{"compound": "Ti8Ru3Pd", "space_group": "P4/mmm", "method": "r2SCAN", "density of states within about 0.4 eV of the Fermi energy [states/eV per atom]": 0.866, "isotropic shear modulus μ (Hill approximation) [GPa]": 81.97, "Hill Young's modulus EH [GPa]": 211.4, "elastic constant C11 [GPa]": 312.8, "elastic constant C12 [GPa]": 95.24, "elastic constant C13 [GPa]": 114.5}